Formula	Space group	Method	Enthalpy of formation [eV/atom]
Rb2PuTa2O7	I4/mmm	r²SCAN+U	-3.0